Simulation summary

formula  space group  theory  conventional cell volume (4 atoms) [Å³]
tantalum niobium carbide TaNbC2  #187  PBEsol  45.29